Ba3Sn2As4 [P21/c, No. 14], 119Sn Mössbauer effect
functional: r²SCAN+rVV10
mean isomer shift against CaSnO3 or SnO2: 1.87 mm/s